Computed values

Task: estimate the optB88-vdW result for trigonal TiSn2Se6 (No. 164).
Answer: conventional cell volume (9 atoms) 233.7 Å³ and volume per atom 25.97 Å³

Task: estimate the GGA-PBEsol result for Ti2NbCo4Ge4 (Immm).
Answer: volume of the conventional unit cell 293.4 Å³ and number of formula units Z 2

Q: What does GGA-PBEsol give for orthorhombic ZrGe (No. 63)?
A: The volume of the conventional unit cell is 146.5 Å³ and the number of atoms in the cell is 8.

Task: estimate the r²SCAN+rVV10 result for orthorhombic SrAg2Te2 (No. 62).
Answer: unit cell volume (Z = 4) 566.2 Å³

Q: What does GGA-PBEsol give for LiZnC12 (P6/mmm)?
A: The unit cell volume (Z = 1) is 163.9 Å³ and the volume per atom is 11.71 Å³.

Task: estimate the GGA-PBEsol result for hexagonal V2CN (No. 187).
Answer: volume of the unit cell 40.06 Å³, number of atoms in the cell 4 and volume per atom 10.02 Å³

Q: What does PET-MAD-S 1.6 (machine-learned potential) give for monoclinic Cd5Mg5S2Se8 (No. 8)?
A: The conventional cell volume is 1071 Å³, the number of atoms in the cell is 40 and the volume per atom is 26.77 Å³.

Q: What does r²SCAN give for monoclinic Ta7Nb3 (No. 11)?
A: The unit cell volume is 360.8 Å³ and the number of formula units Z is 2.